{"formula": "orthorhombic As1 Ca1 Mn2 N1", "sg": "#63", "case": "neutral Mn antisite on the As site (MnAs), 30-atom cell", "xc": "r2SCAN+rVV10", "remark": "doubtful: the moment doesn't fit the electron count, so bands are partly filled on this k-mesh", "calculated occupied-unoccupied gap [eV]": 0.000}